Task: estimate the r2SCAN+rVV10 result for Na3Nd2DySe6 [C2/m] (remark: 4f levels left out).
Answer: energy above hull (E_hull) 3 meV/atom and mass density 5.24 g/cm3

Task: estimate the r2SCAN result for Se6 Te1 Ti3 [P3̄m1].
Answer: magnetic ordering (Curie) temperature 58 K, T_ord (mean field) 83 K and θ_CW 83 K

Task: estimate the r2SCAN result for Cd1 Ga1 Sb1 Se1 [R3m] (keeping the CdGaAsSe lattice).
Answer: lowest zone-center optical phonon frequency (negative if imaginary) 27.28 1/cm

Task: estimate the r2SCAN result for B1 Ba1 La1 S4 [P2₁/m].
Answer: Ba 5p PDOS per atom integrated over occupied states 6.0, mean energy of the filled barium 5p states measured from the valence band edge -12.37 eV, La 5d PDOS per atom integrated over occupied states 1.7, La 4f PDOS per atom integrated over occupied states 0.2, mean energy of the filled lanthanum 4f states measured from the valence band edge -1.40 eV and B 2p PDOS per atom integrated over occupied states 2.3